Computed values

r2SCAN+rVV10 gives WSTe/PdSe2 bilayer a binding energy of 16.43 meV/Å², a spacing of 3.531 Å and an interface dipole of -0.172 eV.